NaCa2AsO [P4/mmm] by mBJ -> reciprocal of the direction-averaged inverse hole effective mass 0.312 m₀
FrNaH2 [P4/nmm] by r²SCAN+SOC -> reciprocal of the direction-averaged inverse hole effective mass 1.513 m₀
LiAs3O8 [C2/m], (001) in-plane biaxial strain of +3%, no out-of-plane cell relaxation by DFT (r2SCAN) (remark: doubtful) -> reciprocal of the direction-averaged inverse hole effective mass 2.894 m₀
Ag2ZnSiO4 [I-4] by DFT (r2SCAN) -> reciprocal of the direction-averaged inverse hole effective mass 2.347 m₀
Ba2Hf3S8 [C2/m] by MVS -> reciprocal of the direction-averaged inverse hole effective mass 1.577 m₀
C6H6Cl2N2O [P-1] by N12 (remark: doubtful) -> reciprocal of the direction-averaged inverse hole effective mass 3.776 m₀
naphthalene (C10H8) by r²SCAN+D3(BJ) (remark: doubtful) -> reciprocal of the direction-averaged inverse hole effective mass 2.554 m₀
AlGa2PO7 [Cm] by DFT (PBEsol) (remark: doubtful) -> reciprocal of the direction-averaged inverse hole effective mass 2.634 m₀
B5P3AsSb [R3m] by r²SCAN+rVV10 -> reciprocal of the direction-averaged inverse hole effective mass 0.318 m₀
NaS [Cmce], +1.5% shear strain between [100] and [010] by GLLB-SC -> reciprocal of the direction-averaged inverse hole effective mass 1.773 m₀
BaMg2SbBi [P3m1] by DFT (r2SCAN) -> reciprocal of the direction-averaged inverse hole effective mass 0.219 m₀, isotropic shear modulus μ (Hill approximation) 25.85 GPa, isotropic Young's modulus in the Voigt–Reuss–Hill (VRH) scheme 63.14 GPa, elastic tensor component C11 72.70 GPa, elastic tensor component C12 21.14 GPa
La2Te3 [Fddd] by MGGAC -> reciprocal of the direction-averaged inverse hole effective mass 0.659 m₀
ScHfNO2 [I2_12_12_1] by TM -> reciprocal of the direction-averaged inverse hole effective mass 0.964 m₀
Cs2CuAuCl6 [I4/mmm] by DFT (r2SCAN) -> reciprocal of the direction-averaged inverse hole effective mass 0.336 m₀
KInSe2 [I-4m2] by AK13 -> reciprocal of the direction-averaged inverse hole effective mass 1.442 m₀
NaTaF6 [Fm-3m] by DFT (PBEsol) (remark: doubtful) -> reciprocal of the direction-averaged inverse hole effective mass 5.621 m₀
W3MoS8 [Imm2], -1% biaxial strain in the (010) plane by GFN1-xTB (tight binding) (remark: doubtful: it relaxed to a cell whose proportions differ from the given one's by over 8%) -> reciprocal of the direction-averaged inverse hole effective mass 0.781 m₀, energy relative to the unstrained structure 2.443 meV atom⁻¹, direction-averaged in-plane stress σip (positive for tension) -2.335 GPa
RbZn2AlS4 [I-42m] by vdW-DF-cx (remark: doubtful) -> reciprocal of the direction-averaged inverse hole effective mass 1.917 m₀
MgLuNS [P4/mmm] by WC -> reciprocal of the direction-averaged inverse hole effective mass 0.296 m₀
Sr2AgO2Cl [R-3m] by DFT (r2SCAN) (remark: doubtful) -> reciprocal of the direction-averaged inverse hole effective mass 5.773 m₀
K2NaNbO4 [I-4] by DFT (PBEsol) (remark: doubtful) -> reciprocal of the direction-averaged inverse hole effective mass 4.250 m₀
C28H16N2 [C2/c] by r²SCAN+D3(BJ)-ATM (remark: doubtful) -> reciprocal of the direction-averaged inverse hole effective mass 4.962 m₀
COTe [R3m] by TASK (remark: doubtful) -> reciprocal of the direction-averaged inverse hole effective mass 2.087 m₀
C8H18As2O4 [C2/m], under an applied pressure of 2 GPa by r²SCAN+D3(BJ) -> reciprocal of the direction-averaged inverse hole effective mass 3.347 m₀